Task: estimate the r2SCAN result for the (110) surface of Ba5P2O2 (Ima2).
Answer: surface energy per unit area 0.6 J/m^2

Q: What does r2SCAN give for the (010) surface of TaW2Mo (Imm2) (6.7 Å film)?
A: The surface energy per unit area is 3.4 J/m^2.

Task: estimate the MACE-MPA-0 (machine-learned potential) result for the (110) surface of PtPdTe4 (C2/m) (7.9 Å film).
Answer: surface energy per unit area 0.6 J/m^2

Q: What does r2SCAN give for the (201) facet of tetragonal Al8F25 (P-42m, #111) (remark: may be polar)?
A: The surface energy per unit area is 0.9 J/m^2.

Task: estimate the r2SCAN result for the (10-12) facet of hexagonal Sc2B2S (P-6m2, #187).
Answer: surface energy per unit area 1.5 J/m^2

Q: What does r2SCAN give for the (11-21) facet of hexagonal Ag2PdO3 (P63cm, #185) (remark: may be polar)?
A: The surface energy per unit area is 0.9 J/m^2.

Q: What does r2SCAN give for the (11-20) surface of ScPo (P63/mmc) (8.0 Å film)?
A: The surface energy per unit area is 0.4 J/m^2.

Q: What does r2SCAN+rVV10 give for the (10-1) facet of triclinic In31HfTe16S32 (P1, #1) (remark: may be polar)?
A: The surface energy per unit area is 0.5 J/m^2.

Q: What does PET-OMat-S (machine-learned potential) give for the (110) facet of tetragonal YbAu2 (I4/mmm, #139) (5.2 Å thick)?
A: The surface energy per unit area is 0.8 J/m^2.

Task: estimate the r2SCAN result for the (101) facet of tetragonal Sc2Pt2GeTe (I-42d, #122).
Answer: surface energy per unit area 1.2 J/m^2

Q: What does r2SCAN give for the (001) surface of KCrP2S7 (C2) (ending in half a plane of K over S)?
A: The surface energy per unit area is 0.1 J/m^2.

Task: estimate the r2SCAN result for the (010) facet of orthorhombic Th2Fe2In (Cmmm, #65).
Answer: surface energy per unit area 1.1 J/m^2

Task: estimate the r2SCAN+rVV10 result for the (22-3) facet of monoclinic MgSiAsP (Cc, #9).
Answer: surface energy per unit area 1.0 J/m^2

Task: estimate the r2SCAN+rVV10 result for the (101) facet of uzonite (As4S5).
Answer: surface energy per unit area 0.2 J/m^2

Q: What does r2SCAN give for the (11-22) facet of hexagonal NaCu3Zr2O6 (P63/mcm, #193)?
A: The surface energy per unit area is 1.1 J/m^2.

Task: estimate the PBEsol result for the (010) facet of monoclinic Ru3Pt2Ag (Cm, #8) (8.1 Å thick).
Answer: surface energy per unit area 2.5 J/m^2

Q: What does r2SCAN give for the (14-50) facet of rhombohedral Tm6ReO12 (R-3, #148) (terminated by 2 O, with Tm6ReO8 beneath)?
A: The surface energy per unit area is 1.5 J/m^2.

Q: What does r2SCAN+rVV10 give for the (001) surface of KNaAgSbS4 (I-4)?
A: The surface energy per unit area is 0.4 J/m^2.

Q: What does r2SCAN give for the (01-11) facet of trigonal YThO2N (P3m1, #156)?
A: The surface energy per unit area is 1.1 J/m^2.

Task: estimate the r2SCAN+rVV10 result for the (010) facet of monoclinic Zn2P2S6 (C2/m, #12) (ZnS2-terminated, with P2S2 beneath).
Answer: surface energy per unit area 0.4 J/m^2

Q: What does r2SCAN give for the (110) facet of tetragonal NaZn2GaTe4 (I-42m, #121)?
A: The surface energy per unit area is 0.2 J/m^2.

Task: estimate the r2SCAN result for the (011) facet of orthorhombic Y2Mo3O12 (Pbcn, #60) (terminated by 2 O (out of 3 O), with Mo (out of MoO), O (out of MoO), O, O, O, O, O (out of 3 O), O, Y2Mo2, 6 O, Y2Mo2, O, 3 O, O, O, O, O, MoO, MoO, O, O, O, O, 3 O and O beneath).
Answer: surface energy per unit area 0.5 J/m^2

Task: estimate the r2SCAN result for the (001) surface of Bi11SbF36 (C2).
Answer: surface energy per unit area 0.4 J/m^2

Q: What does r2SCAN+rVV10 give for the (0001) facet of rhombohedral ScOBr (R-3m, #166)?
A: The surface energy per unit area is 0.1 J/m^2.